Calculated properties

Crystal	Symmetry	Functional	Remark	Result
Ca8CuN2	C2/m	r2SCAN meta-GGA	-	shear modulus G 14.2 GPa; Young's modulus 37.1 GPa; Poisson's ratio ν 0.31; mass per unit volume 2.22 g/cc; bulk modulus B 32.0 GPa; universal anisotropic index 1.9
Ga3Al2AsN2P2	Cm	HSE06 hybrid DFT	doubtful: the gap is so narrow that the bands may be inverted	direction-averaged hole mass mh (harmonic mean) 0.360 m_e
YNiGe3	Cmmm	r2SCAN meta-GGA	-	mass per unit volume 6.80 g/cc; signed distance to the hull of all other phases (positive above) -11 meV/atom; cohesive energy (E_coh) 4.69 eV/atom; DOS(EF) 0.25 per eV per atom
NiCuCd2Zn2	C2/m	r2SCAN+rVV10	-	mass per unit volume 9.10 g/cc; signed distance to the hull of all other phases (positive above) 35 meV/atom; cohesive energy (E_coh) 2.61 eV/atom; DOS(EF) 0.40 per eV per atom